Compound	Symmetry	Method	Remark	Result
BeMn4Se3Te2	Imm2	r²SCAN	not the ground state	maximum site-projected spin moment 4.492 μ_B
rhombohedral Er1 K1 S2	R-3m	PBEsol+SOC	not the ground state	maximum site-projected spin moment 2.606 μ_B; largest magnitude of the atomic orbital moment μ_L 3.164 μ_B